DFT results

## VNiSe₂ (P2/c)
DFT-r2SCAN results
enthalpy of formation: -0.67 eV atom⁻¹